DFT results

LuPtSn (#189) by rSCAN -> unit cell volume 187.1 Å³, number of atoms in the cell 9, volume per atom 20.79 Å³
ScAl2B3N6 (#157) by vdW-DF3-opt2 -> cell volume (12 atoms) 106.9 Å³, volume per atom 8.909 Å³
SrLa2Ag (#99) by DFT-r2SCAN -> volume of the conventional unit cell (Z = 1) 140.4 Å³
Cu4CdHgCl8 (Amm2) by DFT-HSE06 -> conventional cell volume 695.1 Å³, number of atoms in the cell 28
PbLa2Nb2O9 (#139) by DFT-HSE06 -> cell volume V (Z = 2) 391.4 Å³
Cs6PdH2 (P-3m1) by r²SCAN+rVV10 -> cell volume V (9 atoms) 593.1 Å³, volume per atom 65.90 Å³
Na3LaNp2Te6 (#12) by r²SCAN+rVV10 -> volume of the unit cell 796.6 Å³, number of atoms in the cell 24
SrCaBiTaO6 (R3) by DFT-r2SCAN -> unit-cell volume (hexagonal axes, 30 atoms) 436.5 Å³
CdSnGeAsP (#1) by DFT-HSE06 -> conventional cell volume 120.4 Å³, number of formula units Z 1, volume per atom 24.08 Å³
MnOs6Ga (P-6m2) by MACE-MPA-0 (machine-learned potential) -> volume of the unit cell 111.0 Å³, number of formula units Z 1, volume per atom 13.88 Å³
AlBP2 (#187) by DFT (LDA) -> volume of the unit cell (Z = 1) 80.14 Å³
CaInP12ON21 (#11) by r²SCAN+rVV10 -> volume of the conventional unit cell 773.3 Å³, number of formula units Z 2
Ca8La2SmO9 (#65) by r²SCAN0 -> volume of the unit cell (80 atoms) 1297 Å³
Mg2Al3GaO8 (#8) by optB88-vdW -> cell volume 254.4 Å³, number of atoms in the cell 28
SnSiGe2 (#38) by DFT-r2SCAN -> conventional cell volume 397.4 Å³, number of atoms in the cell 16, volume per atom 24.84 Å³
Mg2Ti3C2O3 (#166) by DFT-PBEsol -> unit cell volume (hexagonal axes, Z = 3) 291.0 Å³, volume per atom 9.700 Å³